When CeReIn5 (P4/mmm, No. 123) is calculated with r2SCAN+SOC (remark: another spin order may be lower), the total magnetic moment per formula unit is 0.98 μB. We ran revTPSS on hexagonal MnFeP and found that its total magnetic moment per formula unit is 4.29 μB. We ran r2SCAN meta-GGA on Mg8PdPt2 (Immm, No. 71) and found that its total magnetic moment per formula unit is 0.00 μB. When FrTaB2O6 (Pmn2_1, No. 31) is calculated with r2SCAN meta-GGA, the total magnetic moment per formula unit is 0.00 μB.